Computed values

r²SCAN run on LaYNi2P2 (space group P-3m1, #164) finished: B0 = 123 GPa
GGA-PBEsol run on FePd2Cu (space group P4/mmm) finished: B0 = 187 GPa
r2SCAN+U run on MnFe2O4 (space group Pm, #6) finished: B0 = 172 GPa; vs lab value: MnFe2O4 (spinel, Fd-3m): bulk modulus 185 GPa
r²SCAN run on Sc3O (space group R-3c, #167) finished: B0 = 93 GPa
r²SCAN run on Ca3(BO3)P (space group P63/mmc, #194) finished: B0 = 72 GPa
GGA-PBEsol run on Ag3Sb11 (space group Cm) finished: B0 = 31 GPa
r²SCAN run on LiSrO (space group P4/nmm, #129) finished: B0 = 49 GPa
r²SCAN run on Ba2Ni2Au (space group Immm, #71) finished: B0 = 29 GPa